First-principles data

CuGaTe2(110) (I-42d)/InGaAs2(112) (P-4m2) [zincblende (110)] junction, lattice match 2 by HSE06 (remark: not checked against measurements) => valence offset (film less substrate) 0.23 eV, conduction offset (film less substrate) 0.85 eV
HfO2(010) (Pbca)/4H SiC(11-20) junction by r²SCAN+rVV10 with HSE06 band edges => valence offset (film less substrate) -2.90 eV, conduction offset (film less substrate) -0.0363 eV
LaInO3(001) (Pnma)/LaYO3(100) (Pnma) junction by r²SCAN+rVV10 with HSE06 band edges => valence offset (film less substrate) 0.07 eV, conduction offset (film less substrate) -1.93 eV
SrS(100) (Fm-3m)/YF3(010) (Pnma) junction by r²SCAN+rVV10 with HSE06 band edges => valence offset (film less substrate) 5.52 eV, conduction offset (film less substrate) -1.38 eV
Fm-3m CsF(100) on P21/c As2Se3(010) by r²SCAN+rVV10 with HSE06 band edges => valence offset (film less substrate) -1.64 eV, conduction offset (film less substrate) 3.74 eV
Gd3NbO7(100) (Cmcm)/La2Zr2O7(110) (Fd-3m) junction by r²SCAN+rVV10 with HSE06 band edges (remark: 4f levels left out) => valence offset (film less substrate) 0.269 eV, conduction offset (film less substrate) -1.02 eV
La2SiO5(100) (P21/c)/AlF3(11-20) (R-3c) junction by r²SCAN+rVV10 with HSE06 band edges => valence offset (film less substrate) 5.00 eV, conduction offset (film less substrate) 0.497 eV
InGaAs2(100) (P-4m2) [zincblende (110)]/CuI(110) (F-43m) junction by HSE06 (remark: not checked against measurements) => valence offset (film less substrate) 0.20 eV, conduction offset (film less substrate) -1.75 eV